Calculated properties

At the r2SCAN with HSE06 band edges level, $\mathrm{Ge_{Al}}$ in TiFeIrAl (#216) (under the most favorable growth conditions for the defect) shows a formation energy in the +1 charge state with the Fermi level at the valence band maximum of 0.03 eV and a formation energy in the 0 charge state with the Fermi level at the valence band maximum of 1.65 eV.

At the r2SCAN level, Nb$_{2}$CTeSe (#156) shows a resistivity temperature coefficient α at 300 K of 0.38 % per K, a ρ(77 K) of 14 μΩ cm, a ρ$_{wire}$ (8 nm, 300 K, best of three axes) of 100 μΩ cm, a current-weighted average electron MFP ⟨ℓ⟩ at 300 K of 5.9 nm, a τ$_{Drude}$ (300 K) of 13 fs and a κ$_{e}$ (Wiedemann–Franz, 300 K) of 7.0 W m-1 K-1.

At the r2SCAN level, FeV$_{2}$Si$_{2}$ (#127) shows a density of states within about 0.2 eV of the Fermi energy of 0.786 states/eV per atom, a degree of spin polarisation around E$_{F}$ of 17.41 % and a maximum local spin moment of 2.261 Bohr magnetons.

At the r2SCAN+rVV10 with HSE06 band edges level, the NaF (100) (Fm-3m)/ZnIn$_{2}$Te$_{4}$ (001) (I-4) interface, coincidence cell 2 shows a valence band discontinuity ΔE$_{v}$ (positive if higher in NaF) of -4.12 eV and a conduction band discontinuity ΔE$_{c}$ (positive if higher in NaF) of 3.27 eV.